Computed values

Q: What does r²SCAN give for ordered MgSe0.5S0.5 in P3m1?
A: The mean linear thermal expansion (200 K) is 4.3 ppm/K, the mean linear thermal expansion (300 K) is 5.7 ppm/K, the mean linear thermal expansion (400 K) is 6.3 ppm/K, the mean linear thermal expansion (500 K) is 6.5 ppm/K, the mean linear thermal expansion (700 K) is 6.8 ppm/K and the mean linear thermal expansion (1000 K) is 6.9 ppm/K.

Task: estimate the r²SCAN result for BiYO3 in R3c.
Answer: mean linear thermal expansion (1000 K) 1.4 ppm/K and mean linear thermal expansion (1300 K) 1.4 ppm/K

Q: What does r²SCAN give for Ti2HfN in Cmmm?
A: The mean linear thermal expansion (1000 K) is 7.0 ppm/K and the mean linear thermal expansion (1300 K) is 7.0 ppm/K.

Q: What does r²SCAN give for cubic MgO2?
A: The mean linear thermal expansion (1000 K) is 11.8 ppm/K and the mean linear thermal expansion (1300 K) is 11.9 ppm/K.

Q: What does r²SCAN give for calcite-type ScBO3 in R-3c?
A: The mean linear thermal expansion (100 K) is 1.3 ppm/K, the mean linear thermal expansion (200 K) is 3.8 ppm/K, the mean linear thermal expansion (300 K) is 5.1 ppm/K, the mean linear thermal expansion (400 K) is 5.8 ppm/K, the mean linear thermal expansion (500 K) is 6.3 ppm/K and the mean linear thermal expansion (700 K) is 6.7 ppm/K.
In the lab, it shows a linear thermal expansion coefficient of 1.24 10⁻⁶/K (calcite type, in the basal plane, 298 K).